Crystal  Symmetry  Case  Theory  Remark  Result
(1 1 1) sulvanite VCu3S4 surface  P-43m  3 Cu termination above S, from the bulk band edges  HSE  -  surface EA 4.73 eV
(11-20) InB3N4 surface  P3m1  6.9 Å thick  HSE  -  surface EA 4.14 eV
In2SiS2Se  P-1  atomically thin sheet, layer count 2  DFT-LDA  -  surface EA 3.19 eV
(0 0 1) tetragonal barium molybdate surface  -  2 O termination above BaMo, from the bulk band edges  HSE  -  surface EA 2.45 eV
CaLaFe2O6 (calcium lanthanum iron oxide)  Pmn21  (0 1 0) slab, 2 O termination above Ca, from the bulk band edges  HSE  -  surface EA 4.97 eV
(2 0 -1) C12H9I2N3Pb surface  Cc  H termination above H and C2I, from the bulk band edges  r2SCAN+rVV10  -  surface EA 3.64 eV
HgBeTe2 (mercury beryllium telluride)  I-42d  (1 0 2) slab, Te termination above Hg2Be2Te2, from the bulk band edges  r2SCAN+rVV10  -  surface EA 3.85 eV
(0 0 1) ordered BeSnAs1.5P0.5 surface  C2  Sn termination above As, from the bulk band edges  HSE  -  surface EA 3.87 eV
Hf3ZrS8  R-3m  sheet, 2 layers  DFT-LDA  -  surface EA 5.55 eV
WMo2O6 (tungsten molybdenum oxide)  P42/mnm  (0 0 1) slab, Mo termination above 2 O, from the bulk band edges  HSE  -  surface EA 2.23 eV
PdScF6  P-1  (010) surface, ending in F over 2 F, from the bulk band edges  HSE  -  surface EA 7.19 eV
(2 1 0) PtAsP surface  P213  As termination above half a plane of Pt and P, from the bulk band edges  r²SCAN  -  surface EA 4.42 eV
HfVO4 (hafnium vanadium oxide)  -  slab model of the (001) surface, t_film ≈ 10 Å, surface ∥ parent {110}_tet  HSE  doubtful  EA 7.55 eV
ZnMoF6 (zinc molybdenum fluoride)  -  iron incorporated on the molybdenum sublattice in a sheet, on 1 of 4 sublattice sites  HSE  -  EA 7.53 eV
(0001) PbSb2Te4 surface  R-3m  Te termination above Sb, from the bulk band edges  HSE  -  surface EA 4.27 eV
(2 0 -1) C14H16Ag2F6N6O8S2 surface  C2/m  F termination above C, 2 F, 2 O, S, 2 H, OH, O, H, 2 H, CH2 and 3 C, from the bulk band edges  HSE  -  surface EA 3.84 eV
Sr2CuGaO3S  P4/nmm  (100) surface, ending in Sr2CuGaO3S over Sr2CuGaO3S, from the bulk band edges  r²SCAN  -  surface EA 2.24 eV
(11-20) ZnYAsO surface  R-3m  9.8 Å thick  GGA-PBEsol  -  surface EA 3.08 eV
(1 1 0) barium gallate surface  Cmc21  GaO2 termination above Ba, from the bulk band edges  r²SCAN  -  surface EA 3.31 eV
(0 1 0) ordered Rb0.5K0.5C surface  Pnma  8.6 Å thick  DFT-LDA  -  surface EA 1.11 eV
CuTaO3  C2/m  (110) surface, ending in O over O and Cu, from the bulk band edges  HSE  -  surface EA 3.86 eV
Ba2CaUO6  P21/c  (001) surface, ending in O over 2 Ba, from the bulk band edges  HSE  -  surface EA 0.78 eV
BaNb2O6  C2221  (110) surface, ending in NbO2 over BaNbO3, from the bulk band edges  r²SCAN  -  surface EA 4.71 eV
PbNiF6 (lead nickel fluoride)  R-3  (0001) slab, half a plane of Ni termination above 3 F, from the bulk band edges  HSE  -  surface EA 6.99 eV
(0 1 0) lithium metaarsenate surface  C2/c  Li termination above half a plane of O and Li, from the bulk band edges  HSE  -  surface EA 3.36 eV
In2SiS3  P-1  (010) surface, ending in In over InS2, from the bulk band edges  r2SCAN+rVV10  -  surface EA 3.28 eV
ordered Hf0.5Ti0.5SSe  C2/m  atomically thin sheet, layer count 2  r2SCAN+D3(BJ)  -  surface EA 5.56 eV
BaBPO5  P3221  (21-30) surface, ending in O over half a plane of O, BaP (out of Ba2BP2O2), O (out of 3 O), O (out of BO2), O, half a plane of O, BaBP (out of Ba2BP2O2), BO2, O, 3 O, O, BO (out of BO2) and BaP, from the bulk band edges  r²SCAN  -  surface EA 0.60 eV
(11-20) AlIn4N3P2 surface  R3m  3.7 Å thick  HSE  -  surface EA 3.38 eV
(1 1 0) ordered Ba0.25Sr0.75O surface  Pm-3m  half a plane of Sr2O2 termination above BaSrO2, from the bulk band edges  r²SCAN  -  surface EA 0.30 eV
(1 0 1) tetragonal silicon disulfide surface  -  half a plane of S termination above S and Si, from the bulk band edges  r²SCAN  -  surface EA 4.51 eV
(0 1 0) Ca3SiN3F surface  C2/c  2 Ca termination above 2 N, from the bulk band edges  HSE  -  surface EA -0.74 eV